Calculated properties

We ran DFT-r2SCAN on PtIr₂RuLa₈ in P2/m and found that its volume is 33.7 Å³ per atom.
We ran DFT-PBEsol on Y₃LaCa₃O₉ in R3 and found that its volume is 15.3 Å³ per atom.